First-principles data

formula & space group & case & method & remark & result \\
\hline
RbLi₂VS₄ & Ama2, No. 40 & - & r2SCAN+rVV10 & - & avg. Bader charge (Rb) 0.87 e; avg. Bader charge (Li) 0.88 e; avg. Bader charge (V) 1.59 e; avg. Bader charge (S) -1.05 e \\
Hf3Pd2Zn & P4mm & - & DFT-r2SCAN & - & Im ε_inter at ħω = 3 eV 15; Im ε_inter at ħω = 5 eV 9.9 \\
La₂NiAu & P2₁/m, No. 11 & - & DFT-r2SCAN & - & ħω_p 4.06 eV; root mean square (RMS) electron velocity on the Fermi surface 4.54 ×10⁵ m/s; product of electrical resistivity ρ and carrier mean free path λ 14.3 ×10⁻¹⁶ Ω m²; lowest plasma frequency ω_p 3.70 eV; maximum plasma energy ħω_p 4.51 eV; ρλ product along the best axis 11.8 ×10⁻¹⁶ Ω m² \\
scandium oxide chloride & Pmmn, No. 59 & Cl-site S (S_Cl) & r2SCAN+rVV10 with HSE06 band edges & - & emission linewidth at 300 K for electron capture by the 0 charge state 0.58 eV \\
ZrAu₈ & I4/mmm, No. 139 & - & DFT-r2SCAN & - & Zr-4d N(E_F) per eV per Zr atom 1.53; Au-5d N(E_F) per eV per Au atom 0.12 \\
Ta₂MoGe₂Si₄ & C2, No. 5 & - & DFT-r2SCAN & - & shortest Mo–X distance (X in the first shell) 2.564 Å; maximum first-shell Mo–neighbour separation r_max 2.860 Å \\
Ga₈Te₇Se₅ & P1, No. 1 & - & evGW0 from r2SCAN & - & minimum direct band gap (evGW0) 2.46 eV \\
K₂TlPdF₆ & C2/m, No. 12 & - & DFT-r2SCAN & - & calculated energy band gap 0.76 eV \\
Zr2SbAs & P63/mmc & - & DFT-r2SCAN & - & Zr 4d orbital occupancy per atom 3.1; barycentre of the filled part of the Zr 4d band referenced to the Fermi energy -2.71 eV; Sb 5s orbital occupancy per atom 1.5; barycentre of the filled part of the Sb 5s band referenced to the Fermi energy -9.79 eV; Sb 5p orbital occupancy per atom 3.7; barycentre of the filled part of the Sb 5p band referenced to the Fermi energy -3.00 eV \\
La₂Fe₂GeSi₃ & Amm2, No. 38 & - & DFT-r2SCAN & - & average volume per atom 19.1 Å3/atom \\
Ag2CdSnSe4 & Pc & - & DFT-r2SCAN & - & lattice thermal conductivity along the most conductive direction at 300 K (BTE, r2SCAN) 0.60 W m-1 K-1 \\
Mg₂SnPBr₃ & P3̄m1, No. 164 & - & r2SCAN+rVV10 & - & average volume per atom 26.1 Å3/atom \\
Ba₂Pt₄AgSb₃ & P4̄m2, No. 115 & - & DFT-r2SCAN & - & avg. Bader charge (Ba) 1.33 e; avg. Bader charge (Pt) -0.92 e; avg. Bader charge (Ag) 0.03 e; avg. Bader charge (Sb) 0.32 e \\
ScGeIO6 & P312 & - & DFT-PBEsol & doubtful & one-third of the trace of the high-frequency dielectric tensor 5.919; long-wavelength refractive index n_∞ averaged over polarisation directions 2.433 \\
InSbS & Cm & at 600 K & r2SCAN+rVV10 & - & κ_lat 1.9 W m-1 K-1; lattice contribution to thermal conductivity in the isotopically pure limit 1.9 W m-1 K-1; lattice thermal conductivity κ_L for 100 nm grains 1.3 W m-1 K-1; phononic thermal diffusivity 1.3 mm²/s; C_V per unit volume 1.47 MJ/(m³ K); anharmonic phonon linewidth as a percentage of phonon frequency (weighted by heat capacity) 4.5 \\
(001) Co₆GaAl₅ surface & Cmmm, No. 65 & terminated by half a plane of GaAl₂ over 3 Co & DFT-r2SCAN & - & surface relaxation Δz of the outer Ga atoms (relative to the slab center, outward positive) -0.06 Å; surface relaxation Δz of the outer Al atoms (relative to the slab center, outward positive) -0.11 Å \\
ThMn₂Ge₂ & I4/mmm, No. 139 & - & DFT-r2SCAN & - & C11 182 GPa; C12 70.8 GPa; C13 57.7 GPa; C33 149 GPa; C44 67.6 GPa; C66 78.9 GPa \\
ReCo₂Pt & I4̄m2, No. 119 & - & DFT-r2SCAN & - & average volume per atom 12.9 Å3/atom \\
Ca₃CoNb₂O₉ & P2₁/c, No. 14 & - & r2SCAN+U & - & shear modulus μ 77.6 GPa; modulus of elasticity in tension 200 GPa; Poisson's coefficient ν 0.29; density ρ 4.71 g cm⁻³; bulk modulus (K) 158 GPa; A_U 0.08 \\
Au₂Cu & Pnma, No. 62 & - & DFT-PBEsol & - & formation enthalpy -0.03 eV/atom \\
Rb₂PdP₂ & Cmcm, No. 63 & - & r2SCAN+rVV10 & - & energy above hull (E_hull) 0.0 meV/atom; atomisation energy per atom 3.26 eV/atom; density ρ 4.01 g cm⁻³ \\
SrMgO₂ & Pnma, No. 62 & absolute temperature 600 K & DFT-r2SCAN & - & a-axis lattice thermal conductivity 3.5 W m-1 K-1; phonon thermal conductivity along b 4.8 W m-1 K-1; lattice thermal conductivity along the c axis 2.6 W m-1 K-1 \\
LaAg₂ & Imma, No. 74 & - & DFT-r2SCAN & - & highest lattice vibrational frequency 155 cm^-1; average phonon frequency 89 cm^-1; equivalent Debye temperature for the first phonon frequency moment 171 K; largest gap in the phonon spectrum 0 cm^-1; zero-point energy 16.6 meV/atom; constant-volume specific heat capacity at 298 K 0.207 J/g·K \\
BaSn₂VF₈ & P1̄, No. 2 & - & r2SCAN+U & - & bulk modulus 34 GPa \\